| formula | symmetry | theory | result |
|---|---|---|---|
| LiBi2MnO6 | R3, #146 | r²SCAN+U | mean Mn spin magnetic moment including the spin polarization it induces 2 μB |
| NiZrF6 | Fm-3m, #225 | r²SCAN+U | mean Ni spin magnetic moment including the spin polarization it induces 2 μB |
| NaCrSnSe4 | Pm | r²SCAN+rVV10 | mean Cr spin magnetic moment including the spin polarization it induces 3 μB |
| MnC6N2H4Br2 | P21, #4 | r²SCAN+rVV10 | mean Mn spin magnetic moment including the spin polarization it induces 5 μB |
| RbCr3S3 | P63/m, #176 | r2SCAN meta-GGA | mean Cr spin magnetic moment including the spin polarization it induces 3.43 μB |
| Mg(VO)2(PO4)2·4H2O | I4/m, #87 | r²SCAN+U | mean V spin magnetic moment including the spin polarization it induces 1 μB |
| CrHfTaO6 | P42nm, #102 | r²SCAN+U | mean Cr spin magnetic moment including the spin polarization it induces 3 μB |
| YFeRhGe2 | I-4m2, #119 | r2SCAN meta-GGA | mean Fe spin magnetic moment including the spin polarization it induces 3.19 μB |
| RuHBrCl6 | C2, #5 | r²SCAN+rVV10 | mean Ru spin magnetic moment including the spin polarization it induces 2 μB |
| MnH2S2 | C2/m, #12 | r²SCAN+rVV10 | mean Mn spin magnetic moment including the spin polarization it induces 3 μB |
| Ruddlesden-Popper Sr3Fe2O6 | I4/mmm | r2SCAN meta-GGA | mean Fe spin magnetic moment including the spin polarization it induces 4.68 μB |
| LaMnFeO5 | Pbam, #55 | r2SCAN meta-GGA | mean Mn spin magnetic moment including the spin polarization it induces 2.84 μB; mean Fe spin magnetic moment including the spin polarization it induces 4.83 μB |
| BaNiNpO6 | C2, #5 | r²SCAN+U | mean Ni spin magnetic moment including the spin polarization it induces 1 μB |
| SrAcCrO4 | I4mm | r2SCAN meta-GGA | mean Cr spin magnetic moment including the spin polarization it induces 2.93 μB |
| ZnFe2F6 | P42/mnm | r²SCAN+U | mean Fe spin magnetic moment including the spin polarization it induces 4 μB |
| RaYCuFeO5 | P4mm, #99 | r2SCAN meta-GGA | mean Cu spin magnetic moment including the spin polarization it induces 0.62 μB; mean Fe spin magnetic moment including the spin polarization it induces 4.72 μB |
| GaCrF4 | C2/c, #15 | r²SCAN+U | mean Cr spin magnetic moment including the spin polarization it induces 3 μB |
| cobalt perchlorate (Co(ClO4)2) | R-3, #148 | r²SCAN+rVV10 | mean Co spin magnetic moment including the spin polarization it induces 3 μB |
| CsCl-type ScMg | - | r2SCAN meta-GGA | mean Sc spin magnetic moment including the spin polarization it induces 0.33 μB |